Compound, Symmetry, Functional, Drude plasma energy (in the basal plane) [eV], "Resistivity times mean free path, ρλ (mean over directions) [10⁻¹⁶ Ω m²]", "Resistivity times mean free path, ρλ (in the basal plane) [10⁻¹⁶ Ω m²]"
MgAu2Sn, #123, DFT (PBEsol), 8.174, 8.656, 9.728